Computed values

Task: estimate the HSE result for NbRu (Cmmm).
Answer: cell volume V 124.4 Å³ and number of atoms in the cell 8

Task: estimate the MS2 result for Ti2InC MAX phase.
Answer: cell volume 118.7 Å³, number of formula units Z 2 and volume per atom 14.84 Å³

Q: What does GGA-PBE give for Th9Fe2As8 (R-3m)?
A: The conventional cell volume (hexagonal axes) is 1471 Å³ and the number of formula units Z is 3.

Q: What does GGA-PBEsol give for InAl2P2As (P3m1)?
A: The conventional cell volume is 136.9 Å³ and the number of formula units Z is 1.

Task: estimate the PET-OMat-S (machine-learned potential) result for Mg2CdPCl3 (P4/mmm).
Answer: unit-cell volume 153.2 Å³, number of formula units Z 1 and volume per atom 21.88 Å³

Q: What does HSE give for NaHP2O6 (P1)?
A: The unit-cell volume (Z = 1) is 149.5 Å³ and the volume per atom is 14.95 Å³.

Task: estimate the GGA-PBEsol result for Ca3Cu3Ga6Sn2Si (C2).
Answer: volume of the unit cell 575.7 Å³ and number of atoms in the cell 30

Task: estimate the HSE result for Mg2SiSe4 (P-3m1).
Answer: volume of the conventional unit cell 326.2 Å³, number of formula units Z 2 and volume per atom 23.30 Å³